Neutral Ni on the Zr site in zirconium nickel arsenide ZrNi₅As in P4/mmm (28-atom supercell) was studied in optB88-vdW, where its mean density of states in a window of roughly ±0.4 eV centred on EF equals 0.620 states/eV per atom, its spin polarisation of the electronic states near the Fermi level equals -6.73 %, its M_tot per cell equals 0.430 μB and its maximum local spin moment equals 0.270 μB.
Within rVV10, TaNbWMo in P4mm is found to have a mean density of states in a window of roughly ±0.4 eV centred on EF of 0.754 states/eV per atom.